Simulation summary

According to DFT-r2SCAN, Ca3NiIn3Sn2 [#189] has a resistivity × MFP, worst axis of 32.7 ×10⁻¹⁶ Ω m².

At the CCSD(T) embedded in RPA+ level, H migration by the interstitial mechanism in BAs (zinc-blende, charge -1) (remark: The region's orbitals weren't clearly set apart from the rest in both structures, so the two regions may not be alike; this method missed its lab check) shows a migration energy barrier for 3D percolation of 1.02 eV.

According to DFT-r2SCAN, Rh6Sn3B2Bi2 [#189] has a bandwidth of hyperbolic dispersion of 0.00 eV and an average interband ε₂ between 800 and 2500 nm of 47.

At the r2SCAN+rVV10 with HSE06 band edges level, antisite Tb on the K sublattice in KTbS2 [#166] (in the growth that favours it most) (remark: further charges may be stable) shows a midgap formation energy of -1.08 eV.

According to DFT-r2SCAN, HfTi4Ru [#12] has a ħω_p of 2.72 eV, a square root of the mean-square Fermi velocity of 2.47 ×10⁵ m/s, an electrical resistivity times electron MFP of 18.7 ×10⁻¹⁶ Ω m², a minimum unscreened plasma frequency of 2.43 eV, a largest principal value of ωp of 3.00 eV and a product of resistivity and electron mean free path along the most favourable axis of 15.2 ×10⁻¹⁶ Ω m².

According to DFT-r2SCAN, Fe3GaC [#166] has a λ at the reflectance dip of 420 nm and a reflectance at the dip of 40 %.

According to SevenNet-l3i5 (machine-learned potential), Co2ZnGe2 [#164] has a polycrystalline shear modulus in the Voigt-Reuss-Hill approximation of 45.56 GPa, a polycrystalline Young's modulus (Hill) of 122.5 GPa, an elastic modulus C11 of 173.5 GPa, an elastic modulus C12 of 81.54 GPa, an elastic modulus C13 of 95.60 GPa and an elastic modulus C33 of 355.2 GPa.

According to r2SCAN+U, CsPu2Cl11 [#72] has a max. atomic-sphere spin moment ms of 3.28 μB and an altermagnetic stabilisation energy, min E_other − min EAM of -6.0 meV per magnetic atom.

At the MS2 level, W2Si [#162] (+2% biaxial strain in the (0001) plane) shows a V/N of 17.6 Å^3/atom.

According to DFT-r2SCAN, Sr2CuAl2 [#71] has a second-order elastic constant C44 of 16.8 GPa, a second-order elastic constant C55 of 15.1 GPa and a second-order elastic constant C66 of 36.5 GPa.

At the HSE06+BSE level, ordered Si0.5Ge0.5S2 [#82] (-3% biaxial strain in the (100) plane, other dimensions held) shows a binding energy of the first direct exciton of 0.458 eV, a lowest dipole-allowed exciton energy of 3.428 eV and a refractive index at λ = 589 nm from the Bethe–Salpeter equation of 2.545.

At the DFT-HSE06 level, Tl2InSbSe4 [#166] shows a theoretical direct band gap of 0.44 eV.

At the r2SCAN+rVV10 level, kesterite AgCuZnSnSe4 shows a ΔE_hull of 21 meV atom⁻¹, a cohesive energy of 3.33 eV atom⁻¹, a mass density of 5.74 g/cm³ and a SOC-corrected formation energy of -0.425 eV atom⁻¹.

According to DFT-r2SCAN, LaTaO4 [C2/c] has a conduction-band effective mass at 5° from the c axis of 1.1 mₑ, an effective mass of electrons along the crystallographic b axis of 1.9 mₑ and an electron mass in a direction 5° away from the perpendicular to the b–c plane of 2.1 mₑ.

At the PET-OMAD-S (machine-learned potential) level, marcasite-type ruthenium dinitride (at 3 GPa) shows a lowest zone-center optical phonon frequency (negative if imaginary) of 170.1 cm⁻¹.

At the DFT-r2SCAN level, Ta2FeB2 [#127] shows an ω_max of 746 cm⁻¹, a ⟨ωph⟩ of 345 cm⁻¹, a Debye temperature θD from the average phonon frequency of 661 K, a largest frequency gap in the phonon band structure of 196 cm⁻¹, a vibrational energy at 0 K of 64.1 meV atom⁻¹ and a mass-specific isochoric heat capacity at 298 K of 0.220 J/(g K).